With DFT-r2SCAN, we obtain for tetragonal P2 S8 Zn3 (P-4n2) (calculated at 300 K) a phonon thermal conductivity in the a direction inside one 100 nm grain of 2.1 W/m-K, a phonon thermal conductivity in the b direction inside one 100 nm grain of 2.1 W/m-K and a lattice contribution to the thermal conductivity along c within one grain of size 100 nm of 3.0 W/m-K.
With DFT-r2SCAN, we obtain for tetragonal yttrium iridium copper germanide YIrCuGe2 (I-4m2) an electron occupation of the 4d subshell per yttrium atom of 2.1, a mean energy of the filled yttrium 4d states measured from the Fermi level of -2.76 eV, an electron occupation of the 5d subshell per iridium atom of 8.2, a mean energy of the filled iridium 5d states measured from the Fermi level of -3.08 eV, an electron occupation of the 3d subshell per copper atom of 9.7 and a mean energy of the filled copper 3d states measured from the Fermi level of -3.57 eV.
Calculations on monoclinic silver aluminum fluoride Ag4AlF7 (C2/m) with DFT-r2SCAN yield an E_above_hull of 47 meV per atom, an E_coh per atom of 3.80 eV/atom and a crystallographic density Dx of 5.87 g cm⁻³.
With rVV10, we obtain for orthorhombic TaSe2 (tantalum diselenide) (Fmm2) a density of states N(E) averaged over approximately EF ± 0.2 eV of 0.851 states/eV per atom and an average band velocity magnitude at EF of 2.502 10⁵ m/s.